First-principles data

## intermetallic Ti<sub>2</sub>NbGa in #123
r2SCAN meta-GGA results
magnetic moment: 0.00 μB/formula unit

## Be5B12 in R3m
r2SCANh results
total spin moment: 0.00 μB per formula unit

## Pr<sub>2</sub>BeSi<sub>2</sub>B<sub>3</sub> in #65
DFT (PBE) results
remark: 4f moments left out
total spin moment: 0.00 μB/formula unit

## GeAsTe3 in R-3
r2SCAN+rVV10 results
total magnetic moment: 0.00 μB/formula unit

## antiperovskite Sc<sub>3</sub>InN
r2SCAN meta-GGA results
total magnetic moment: 0.00 μB/formula unit

## K2ThF6 in P-62m
r2SCAN meta-GGA results
net magnetic moment per formula unit: 0.00 μB

## TaIr2Ge2 in Pnnm
r2SCAN meta-GGA results
net moment: 0.00 μB/formula unit

## monoclinic germanium phosphide in #12
r2SCAN meta-GGA results
net magnetic moment: 0.00 μB/formula unit

## Ce<sub>3</sub>CI<sub>5</sub> in #2
r2SCAN meta-GGA results
magnetic moment per formula unit: 0.00 μB

## wurtzite-stannite Cu2HgGeS4 in Pmn21
r2SCAN meta-GGA results
net moment: 0.00 μB per formula unit

## intermetallic FeCo<sub>2</sub>Pd in #156
DFT (PBEsol) results
remark: another spin order may be lower
magnetic moment: 6.31 μB per formula unit

## plutonium palladium silicide PuPdSi<sub>3</sub> in #107
r2SCAN meta-GGA results
remark: the magnetic order is undecided
magnetic moment: 5.21 μB per formula unit

## calcium ytterbium arsenide CaYbAs in #139
r2SCAN+rVV10 results
remark: the magnetic order is undecided
net moment: 0.07 μB/formula unit

## intermetallic Y<sub>5</sub>Al<sub>3</sub> in #193
DFT (PBE) results
magnetic moment: 0.00 μB per formula unit

## cadmium manganese telluride CdMnTe<sub>2</sub> in #65
PBE0 results
net magnetic moment: 0.08 μB/formula unit

## intermetallic TiMnRhAl in #119
r2SCAN meta-GGA results
magnetic moment per formula unit: 0.00 μB